Simulation summary

1. Hf2Ni3S2 in R-3m, #166: PBEsol E_form -0.61 eV/atom
2. FeCs3S3 in P-62m, #189: r2SCAN E_form -1.10 eV/atom
3. ScKTe2 in P3m1, #156: r²SCAN+rVV10 E_form -1.36 eV/atom
4. LuLiCs2F6 in Fm-3m, #225: PBE E_form -3.29 eV/atom
5. Pd2AuInSn in P3m1: PET-MAD-S 1.6 (machine-learned potential) E_form -0.41 eV/atom
6. ZrNCl in P3m1, #156: r²SCAN+D4 E_form -1.92 eV/atom
7. BeSiF6 in Fm-3m, #225: r2SCAN E_form -3.30 eV/atom
8. Lu2CCl2 in P-3m1: HSE06 E_form -1.69 eV/atom
9. ZrLi2Br4Cl2 in C2/m, #12: r2SCAN E_form -1.83 eV/atom
10. half-Heusler TiCoAs in F-43m: PBEsol E_form -0.91 eV/atom
11. SnHfPb2O6 in Pmm2, #25: MS2 (remark: doubtful: it includes the strain energy of another functional's geometry) E_form -2.17 eV/atom
12. PbKF3 in P2_13, #198: r2SCAN E_form -2.67 eV/atom